Simulation summary

crystal & space group & functional & result \\
\hline
orthorhombic intermetallic Nb$_2$IrZn$_2$Ga & Cmcm & r2SCAN meta-GGA & volume of the unit cell 360.0 Å³; number of atoms in the cell 24; volume per atom 15.00 Å³ \\
BaMgAl & P4/nmm & GGA-PBEsol & unit cell volume 187.0 Å³; number of formula units Z 2; volume per atom 31.16 Å³ \\
ZrWN2 & P-6 & r2SCAN meta-GGA & unit cell volume 141.2 Å³; number of formula units Z 3 \\
trigonal FeTiAsO$_6$ & P$\bar{3}$1c & r2SCAN+U & conventional cell volume 180.7 Å³; number of atoms in the cell 18 \\
tetragonal intermetallic Sc$_6$Cu$_4$AlIn & I4/mmm & r2SCAN meta-GGA & cell volume V 438.8 Å³; number of formula units Z 2 \\
trigonal In$_4$Te$_2$SeS & P3m1 & SevenNet-l3i5+D3(BJ) (machine-learned potential) & unit cell volume 254.9 Å³; number of formula units Z 1 \\
monoclinic Rb$_3$NiO$_2$(O$_2$)$_2$ & C2/c & r2SCAN+U & unit cell volume (40 atoms) 802.8 Å³ \\
zinc blende SnC & - & LAK & unit-cell volume (8 atoms) 133.0 Å³; volume per atom 16.62 Å³ \\
Ni5In2 & Cccm & r2SCAN+rVV10 & cell volume 366.9 Å³; number of atoms in the cell 28; volume per atom 13.10 Å³ \\
orthorhombic intermetallic VNiRuPt & Pmmm & r2SCAN meta-GGA & unit cell volume (4 atoms) 52.48 Å³ \\
tetragonal gallium arsenide (GaAs) & P4$_2$/mnm & HSE06 hybrid DFT & conventional cell volume 193.8 Å³; number of formula units Z 4 \\
trigonal SnGeSi$_2$O$_8$ & P3m1 & PET-OMat-S (machine-learned potential) & unit cell volume (12 atoms) 250.6 Å³ \\